Computed values

DFT (r2SCAN) run on TiAg₂ (P6/mmm) finished: D(E) averaged from about 0.2 eV below to about 0.2 eV above EF = 0.795 states/eV per atom, avg. Fermi velocity vF = 4.040 10⁵ m/s, ħω_p (directional average) = 4.769 eV, in-plane Drude plasma frequency = 4.230 eV, ħω_p,c = 5.697 eV, directionally averaged resistivity–mean free path product = 9.906 10⁻¹⁶ Ω m²
DFT (r2SCAN) run on V₃TiRh₂ (P4mm) finished: D(E) averaged from about 0.2 eV below to about 0.2 eV above EF = 1.197 states/eV per atom
DFT (r2SCAN) run on merenskyite (PdTe₂), +1.5% (101̄0) biaxial strain finished: D(E) averaged from about 0.2 eV below to about 0.2 eV above EF = 0.460 states/eV per atom, avg. Fermi velocity vF = 6.124 10⁵ m/s, E_strain = 2.718 meV per atom, half-trace of the in-plane stress tensor (compression negative) = 1.174 GPa
LDA+SOC run on Y₂FeAu (P4/mmm), (001) in-plane biaxial strain of +1.5%, no out-of-plane cell relaxation finished: D(E) averaged from about 0.2 eV below to about 0.2 eV above EF = 1.087 states/eV per atom, largest local magnetic moment (spin contribution) = 1.187 μB, largest magnitude of the atomic orbital moment μL = 0.057 μB
DFT (PBEsol) run on CsFe₂P₂ (I4/mmm), lattice parameters set to CsFe₂As₂ values finished: D(E) averaged from about 0.2 eV below to about 0.2 eV above EF = 1.001 states/eV per atom, electron spin polarization in an energy window around EF = -20.28 %, GH = 22.76 GPa, E_VRH = 54.61 GPa, elastic stiffness coefficient c11 = 59.47 GPa, elastic stiffness coefficient c12 = 5.55 GPa
DFT (r2SCAN) run on VMoSi₃Ge (Cm), +1.5% (100) biaxial strain finished: D(E) averaged from about 0.2 eV below to about 0.2 eV above EF = 0.348 states/eV per atom, E_strain = 7.567 meV per atom, half-trace of the in-plane stress tensor (compression negative) = 5.872 GPa
DFT (r2SCAN) run on Hf3SSeTe4 (P3m1), at 4 GPa finished: D(E) averaged from about 0.2 eV below to about 0.2 eV above EF = 0.192 states/eV per atom
OFR2 run on PtIr₂Cu (P4/mmm) (remark: doubtful) finished: D(E) averaged from about 0.2 eV below to about 0.2 eV above EF = 1.217 states/eV per atom, avg. Fermi velocity vF = 3.528 10⁵ m/s